Calculated properties

| crystal | symmetry | case | theory | remark | result |
|---|---|---|---|---|---|
| LaCu3Ga2 intermetallic | No. 194 | - | r2SCAN meta-GGA | - | La 5d electron count per atom (filled states) 2.2; lanthanum 5d band centre (filled states only, Fermi level at zero) -1.99 eV; La 4f electron count per atom (filled states) 0.1; lanthanum 4f band centre (filled states only, Fermi level at zero) -1.50 eV; Cu 3d electron count per atom (filled states) 9.7; copper 3d band centre (filled states only, Fermi level at zero) -3.25 eV |
| barium cobalt rhodium arsenide BaCoRhAs2 | No. 119 | - | r2SCAN meta-GGA | - | As 4s electron count per atom (filled states) 1.7; arsenic 4s band centre (filled states only, Fermi level at zero) -11.74 eV; As 4p electron count per atom (filled states) 4.0; arsenic 4p band centre (filled states only, Fermi level at zero) -3.90 eV |
| Cu2ZnSn0.25Ge0.75S4 | No. 31 | statistically disordered mixed crystal | HSE06 hybrid DFT | - | computed fundamental gap including spin–orbit effects 1.61 eV; computed bowing parameter b of the energy gap 0.13 eV |
| CaCuSF | P4/nmm | F on S's site | r²SCAN with HSE06 band edges | further charges may be stable | E(+1/−1) - E_VBM 1.35 eV; E_CBM - E(+1/−1) 1.55 eV |
| Rb4P2Se9 | No. 15 | - | r²SCAN+rVV10 | - | EFG V_zz (P) 3.56 ×10²¹ V/m²; asymmetry parameter of the electric field gradient at P 0.41 |
| YPdZn4 intermetallic | No. 63 | - | r2SCAN meta-GGA | - | ρλ product along the least favorable axis 16.5 ×10⁻¹⁶ Ω m² |
| Fd-3m C(110) on Fddd Ag2SeO4(011) | - | - | r²SCAN+rVV10 | - | smallest cross-interface atomic separation 1.44 Å |
| Pd2AgSn4 intermetallic | No. 166 | Ga-for-Sn substitution (Ga_Sn) (10-fold site), substituted fraction x = 1/16 | r2SCAN meta-GGA | - | N(E) within ~0.4 eV of E_F 0.368 states/eV per atom |
| Lu3Ru2Cu intermetallic | No. 123 | - | r2SCAN meta-GGA | - | electronic DOS at the Fermi energy 0.53 per eV per atom |
| silver indium chloride AgInCl4 | No. 82 | - | AK13 | - | ⟨ε_∞⟩ 2.544; orientationally averaged refractive index in the long-wavelength limit 1.595; optical anisotropy Δn (n_e − n_o) 0.046 |
| monolayer MoS2 on HfN(100) | - | - | r²SCAN+rVV10 with HSE06 band edges | this method failed a lab check: a barrier's change between two contacts, against spectra | electron injection barrier 0.335 eV; hole injection barrier 1.743 eV |
| MoCrNiIr intermetallic | No. 47 | - | r2SCAN meta-GGA | - | σ_abs/V for a small spherical nanoparticle in water at λ = 400–700 nm 6.9 μm²/μm³; σ_abs/V for a small spherical nanoparticle in water at λ = 700–1350 nm 2.6 μm²/μm³ |